| Crystal | Symmetry | Theory | Mean atomic volume [A^3/atom] |
|---|---|---|---|
| RbNaZn2P2 | P-3m1 | DFT (r2SCAN) | 22.9 |
| Ga2Al2As3Sb | No. 156 | PET-OMat-S (machine-learned potential) | 25.1 |